Eu3S4 (europium(II,III) sulfide) (No. 220) by r2SCANh → magnetization M 2.7 Bohr magnetons per atom
ThPa2O6 (P-3m1) by r²SCAN → magnetization M 0.2 Bohr magnetons per atom